- anti-NiAs-type rhodium monoboride, (11-23) surface: r2SCAN+rVV10 surface energy 2.5 J/m²
- C14H16CdN2O6 (P21/c): r2SCAN+rVV10 energy above hull 144 meV/atom, cohesive energy 4.86 eV/atom, density 1.92 g/cm³
- tetragonal Ag1 F4 Sr1 (No. 140): DFT-r2SCAN percent change of axes for 1 percent of volume (a) 0.39, percent change of axes for 1 percent of volume (c) 0.22
- cubic In2 Rh1 (No. 225): LAK formation energy -0.4 eV per atom